{"compound": "SeO2", "space_group": "Pmc21", "system": "+1% biaxial strain in the (010) plane", "method": "HSE06+D3", "remark": "doubtful: two programs disagree under rev-vdW-DF2", "unit-cell parameter c [Å]": 7.881}
{"compound": "IrNi₅", "space_group": "P6̄2m, no. 189", "system": "(0001) biaxial strain, ε = +1.5%", "method": "MACE-MPA-0 (machine-learned potential)", "volume [Å3/atom]": 11.8}